Within r2SCAN meta-GGA, LaMn9Si4 (I4/mcm) is found to have an energy above the convex hull of 39 meV atom⁻¹, a cohesive energy (E_coh) of 4.04 eV/atom, a density of states at the Fermi energy of 0.66 per eV per atom, a band-structure Sommerfeld coefficient γ_band of 22.0 mJ/(mol K²) and a density ρ of 6.11 g/cm³.
ordered ScTe0.5S0.5 (P63/mmc, no. 194) was studied in r2SCAN meta-GGA, where its energy above the convex hull equals 0.0 meV atom⁻¹, its cohesive energy (E_coh) equals 5.08 eV/atom, its density of states at the Fermi energy equals 0.31 per eV per atom, its band-structure Sommerfeld coefficient γ_band equals 1.46 mJ/(mol K²), its density ρ equals 4.93 g/cm³ and its ΔH_f (incl. SOC) equals -1.754 eV/atom.
Within r2SCAN meta-GGA, Al3 Mn1 Y1 (Pnma, no. 62) is found to have an energy above the convex hull of 114 meV atom⁻¹, a cohesive energy (E_coh) of 3.99 eV/atom, a density of states at the Fermi energy of 0.44 per eV per atom, a band-structure Sommerfeld coefficient γ_band of 5.20 mJ/(mol K²) and a density ρ of 3.99 g/cm³.
amorphous Ti45B32Ta23 was studied in r2SCAN meta-GGA (remark: a learned potential made the glass), where its DOS at E_F equals 0.71 per eV per atom and its Sommerfeld parameter γ without mass enhancement equals 2.0 ×10⁻⁴ k_B/K per atom.
Ir3 La4 (C2/m, no. 12) was studied in r2SCAN meta-GGA, where its energy above the convex hull equals 19 meV atom⁻¹, its cohesive energy (E_coh) equals 6.04 eV/atom, its density of states at the Fermi energy equals 0.62 per eV per atom, its band-structure Sommerfeld coefficient γ_band equals 10.29 mJ/(mol K²), its density ρ equals 9.36 g/cm³ and its ΔH_f (incl. SOC) equals -0.703 eV/atom.
Fe1 Hf1 Ru1 Sc1 (P4mm, no. 99) was studied in r2SCAN meta-GGA, where its energy above the convex hull equals 132 meV atom⁻¹, its cohesive energy (E_coh) equals 5.71 eV/atom, its density of states at the Fermi energy equals 0.79 per eV per atom, its band-structure Sommerfeld coefficient γ_band equals 7.40 mJ/(mol K²), its density ρ equals 9.61 g/cm³ and its ΔH_f (incl. SOC) equals -0.379 eV/atom.
Within PBEsol+DMFT, Cu1 Ru1 W1 (I4mm, no. 107) (-2% isotropic strain within the (110) plane) is found to have a Sommerfeld coefficient γ of 8.730 mJ/(mol K²).
Within r2SCAN+rVV10, harmonic, Ag2 Cd1 Sn1 Te4 (I-42m, no. 121) is found to have an upper-to-lower edge frequency ratio of the lowest phonon band gap (r2SCAN, 1 if no gap) of 1.07, a zero-point energy (ZPE) calculated with r2SCAN of 18.7 meV atom⁻¹ and a r2SCAN vibrational entropy at 298 K of 387.2 J/(mol K).
Within r2SCAN meta-GGA, Ni5 Sb1 Zr1 (P4/mmm, no. 123) is found to have an energy above the convex hull of 145 meV atom⁻¹, a cohesive energy (E_coh) of 4.71 eV/atom, a density of states at the Fermi energy of 0.48 per eV per atom, a band-structure Sommerfeld coefficient γ_band of 7.98 mJ/(mol K²), a density ρ of 8.48 g/cm³ and a ΔH_f (incl. SOC) of -0.206 eV/atom.
Within PBEsol+DMFT, Cr1 Fe2 Ru1 (I4/mmm, no. 139) is found to have a Sommerfeld coefficient γ of 21.224 mJ/(mol K²).
Hf1 Mg4 Sc5 (P4/mmm, no. 123) was studied in r2SCAN meta-GGA, where its energy above the convex hull equals 19 meV atom⁻¹, its cohesive energy (E_coh) equals 3.35 eV/atom, its density of states at the Fermi energy equals 0.82 per eV per atom, its band-structure Sommerfeld coefficient γ_band equals 19.3 mJ/(mol K²), its density ρ equals 3.55 g/cm³ and its ΔH_f (incl. SOC) equals -0.015 eV/atom.
Within r2SCAN+U, As1 Ca1 Cr1 O5 (C2/c, no. 15) is found to have a constant-volume heat capacity at 50 K of 17.6 J/(mol K), a constant-volume heat capacity at 100 K of 56.8 J/(mol K), a constant-volume heat capacity at 200 K of 114.4 J/(mol K), a constant-volume heat capacity at 298 K of 145.6 J/(mol K), a constant-volume heat capacity at 600 K of 181.6 J/(mol K) and a constant-volume heat capacity at 1000 K of 192.8 J/(mol K).
Al1 Co1 Ir1 Zr1 (F-43m, no. 216) was studied in r2SCAN meta-GGA, where its energy above the convex hull equals 0.0 meV atom⁻¹, its cohesive energy (E_coh) equals 6.10 eV/atom, its density of states at the Fermi energy equals 0.29 per eV per atom, its band-structure Sommerfeld coefficient γ_band equals 2.68 mJ/(mol K²), its density ρ equals 10.14 g/cm³ and its ΔH_f (incl. SOC) equals -0.807 eV/atom.
A two-dimensional crystal of Pt1 S4 V1 (C2/m, no. 12) (thickness 1 layer) was studied in PBEsol+DMFT, where its Sommerfeld coefficient γ equals 15.834 mJ/(mol K²).
Al1 Ge1 (P-1, no. 2) was studied in r2SCAN, harmonic, where its upper-to-lower edge frequency ratio of the lowest phonon band gap (r2SCAN, 1 if no gap) equals 1.21, its zero-point energy (ZPE) calculated with r2SCAN equals 37.7 meV atom⁻¹ and its r2SCAN vibrational entropy at 298 K equals 62.6 J/(mol K).
Cu1 Ni1 Sb2 Sr2 (P-6m2, no. 187) (+1.2% isotropic strain within the (0001) plane) was studied in PBEsol+DMFT, where its Sommerfeld coefficient γ equals 22.302 mJ/(mol K²).
Ge2 Mn3 Ni7 (I4/mmm, no. 139) was studied in r2SCAN meta-GGA, where its energy above the convex hull equals 25 meV atom⁻¹, its cohesive energy (E_coh) equals 4.43 eV/atom, its density of states at the Fermi energy equals 0.42 per eV per atom, its band-structure Sommerfeld coefficient γ_band equals 12.0 mJ/(mol K²) and its density ρ equals 8.46 g/cm³.
Er1 K1 O8 S2 (P21/c, no. 14) was studied in r2SCAN meta-GGA, where its S_vib at 50 K equals 23 J/(mol K), its S_vib at 100 K equals 72 J/(mol K), its S_vib at 200 K equals 163 J/(mol K), its S_vib at 298 K equals 234 J/(mol K), its S_vib at 600 K equals 395 J/(mol K) and its S_vib at 1000 K equals 533 J/(mol K).
Within GGA-PBEsol, rocksalt SrSe (Fm-3m, no. 225) is found to have an α_V/3 (300 K) of 14.45 ppm/K, an overall Grueneisen parameter (T = 300 K) of 1.456, a Cp (300 K) of 49.42 J/(mol K) and an entropy S at T = 298.15 K of 81.22 J/(mol K).
Within r2SCAN meta-GGA, Au2 Ca1 Mg3 (Pmc21, no. 26) is found to have an energy above the convex hull of 16 meV atom⁻¹, a cohesive energy (E_coh) of 2.93 eV/atom, a density of states at the Fermi energy of 0.40 per eV per atom, a band-structure Sommerfeld coefficient γ_band of 5.70 mJ/(mol K²), a density ρ of 6.49 g/cm³ and a ΔH_f (incl. SOC) of -0.598 eV/atom.
Cu1 La1 Pt4 (P-6m2, no. 187) was studied in r2SCAN meta-GGA, where its energy above the convex hull equals 14 meV atom⁻¹, its cohesive energy (E_coh) equals 5.87 eV/atom, its density of states at the Fermi energy equals 0.83 per eV per atom, its band-structure Sommerfeld coefficient γ_band equals 11.70 mJ/(mol K²), its density ρ equals 15.02 g/cm³ and its ΔH_f (incl. SOC) equals -0.755 eV/atom.
Within r2SCAN meta-GGA, As1 Ca1 O6 Rh1 (P-31c, no. 163) is found to have an energy above the convex hull of 92 meV atom⁻¹, a cohesive energy (E_coh) of 4.67 eV/atom, a density of states at the Fermi energy of 0.16 per eV per atom, a band-structure Sommerfeld coefficient γ_band of 3.33 mJ/(mol K²) and a density ρ of 4.78 g/cm³.
Within r2SCAN meta-GGA, La4 O19 Re6 (I23, no. 197) is found to have an energy above the convex hull of 0.0 meV atom⁻¹, a cohesive energy (E_coh) of 6.43 eV/atom, a density of states at the Fermi energy of 0.09 per eV per atom, a band-structure Sommerfeld coefficient γ_band of 5.8 mJ/(mol K²), a density ρ of 8.85 g/cm³ and a ΔH_f (incl. SOC) of -2.457 eV/atom.
Within PBEsol+DMFT, Al3 Pt1 Ti2 (Cmmm, no. 65) is found to have a Sommerfeld coefficient γ of 12.978 mJ/(mol K²).
Al2 Au13 (P-1, no. 2) was studied in r2SCAN meta-GGA, where its energy above the convex hull equals 24 meV atom⁻¹, its cohesive energy (E_coh) equals 3.56 eV/atom, its density of states at the Fermi energy equals 0.29 per eV per atom, its band-structure Sommerfeld coefficient γ_band equals 10.2 mJ/(mol K²), its density ρ equals 16.74 g/cm³ and its ΔH_f (incl. SOC) equals -0.123 eV/atom.
Within r2SCAN meta-GGA, Co1 Fe7 (Cmmm, no. 65) is found to have an energy above the convex hull of 2 meV atom⁻¹, a cohesive energy (E_coh) of 4.74 eV/atom, a density of states at the Fermi energy of 0.61 per eV per atom, a band-structure Sommerfeld coefficient γ_band of 11.60 mJ/(mol K²) and a density ρ of 8.05 g/cm³.
Within PBEsol+DMFT, Pd4Tl3 (R-3) is found to have a Sommerfeld coefficient γ of 5.096 mJ/(mol K²).
Ni2 Sc2 Sn1 (P4/mbm, no. 127) was studied in r2SCAN, harmonic, at constant volume, where its constant-volume heat capacity at 298 K (r2SCAN, harmonic approximation) equals 118.5 J/(mol K).
Within r2SCAN meta-GGA, MnFeGe (Pmmn) is found to have an energy above the convex hull of 0.0 meV atom⁻¹, a cohesive energy (E_coh) of 4.09 eV/atom, a density of states at the Fermi energy of 0.31 per eV per atom, a band-structure Sommerfeld coefficient γ_band of 2.19 mJ/(mol K²) and a density ρ of 7.37 g/cm³.
Co1 Ge2 Ni2 Ti1 (P4mm, no. 99) was studied in PBEsol+DMFT, where its Sommerfeld coefficient γ equals 33.378 mJ/(mol K²).
Within r2SCAN meta-GGA, Cr1 Fe2 Pd6 (Fmmm, no. 69) is found to have an energy above the convex hull of 0.0 meV atom⁻¹, a cohesive energy (E_coh) of 4.33 eV/atom, a density of states at the Fermi energy of 0.60 per eV per atom, a band-structure Sommerfeld coefficient γ_band of 12.78 mJ/(mol K²) and a density ρ of 10.32 g/cm³.
Au4 Ba2 Mg1 Sn3 (P-4m2, no. 115) was studied in r2SCAN meta-GGA, where its energy above the convex hull equals 13 meV atom⁻¹, its cohesive energy (E_coh) equals 3.60 eV/atom, its density of states at the Fermi energy equals 0.39 per eV per atom, its band-structure Sommerfeld coefficient γ_band equals 9.3 mJ/(mol K²), its density ρ equals 9.25 g/cm³ and its ΔH_f (incl. SOC) equals -0.681 eV/atom.